DFT results

Crystal	Space group	Theory	Result
K2TlPbBr6	P21/c	r2SCAN+rVV10	⟨V_Bader⟩(K) 22.4 Å³; ⟨V_Bader⟩(Tl) 24.9 Å³; ⟨V_Bader⟩(Pb) 24.2 Å³; ⟨V_Bader⟩(Br) 41.6 Å³
C14H8Cl4N2OS	P-1	r2SCAN+rVV10	mn* at 9° to the bc-plane normal 3.2 m₀; conduction-band effective mass at 9° to the b direction 20 m₀
La-Cu-Zn compound La3Cu4Zn4	Immm	r2SCAN	density of states at the Fermi level 0.64 per eV per atom
KAc2(IO6)(O2)	P2/m	r2SCAN	atomic volume 15.0 Å³ per atom